First-principles data

InSe₂ (space group #164)
functional: DFT-LDA
cell volume V: 67.88 Å³
number of formula units Z: 1

cubic cobalt monogermanide
functional: SevenNet-l3i5+D3(BJ) (machine-learned potential)
unit-cell volume (Z = 4): 96.34 Å³

Ca₂BiVO₆ (space group #87)
functional: PET-OMat-S (machine-learned potential)
unit-cell volume (Z = 2): 268.9 Å³

Ba₂AuAs (space group #160)
functional: r²SCAN
conventional cell volume (hexagonal axes): 458.1 Å³
number of formula units Z: 3

KPH (space group P1)
functional: GGA-PBEsol
remark: doubtful: two programs disagree under PBEsol
volume of the conventional unit cell: 143.5 Å³
number of atoms in the cell: 6
volume per atom: 23.92 Å³

NbIrGe (space group #187)
functional: HISS+SOC
conventional cell volume: 45.18 Å³
number of atoms in the cell: 3

PbHg₅S₂Te₄ (space group #156)
functional: CAM-B3LYP
unit cell volume (12 atoms): 406.5 Å³
volume per atom: 33.87 Å³

In₂Se₂S (space group #8)
functional: HSE06+D3(BJ)
unit cell volume: 499.3 Å³
number of atoms in the cell: 20
volume per atom: 24.97 Å³

Tl2SrSnSe3 (space group R3m)
functional: r2SCAN+rVV10
unit cell volume (hexagonal axes): 633.4 Å³
number of atoms in the cell: 21

niggliite (PtSn)
functional: HSE
cell volume V: 80.64 Å³
number of formula units Z: 2

beta-gallium monotelluride
functional: rev-vdW-DF2
unit cell volume: 246.4 Å³
number of atoms in the cell: 8

Li₄ZrTiSi₂O₁₀ (space group #99)
functional: rigid-ion Morse (force field)
remark: doubtful: it relaxed to a cell whose proportions differ from the given one's by over 8%
cell volume V (18 atoms): 186.3 Å³
volume per atom: 10.35 Å³

PdNiZn₂ (space group #123)
functional: SevenNet-0 (machine-learned potential)
volume of the unit cell: 53.70 Å³
number of formula units Z: 1
volume per atom: 13.43 Å³

orthorhombic mercury monoxide
functional: r²SCAN
unit cell volume (8 atoms): 133.9 Å³

EuGa (space group #12)
functional: r²SCAN
cell volume V: 413.3 Å³
number of atoms in the cell: 16

Fr₂SbI₅ (space group #107)
functional: r2SCAN+rVV10
unit cell volume (16 atoms): 799.2 Å³
volume per atom: 49.95 Å³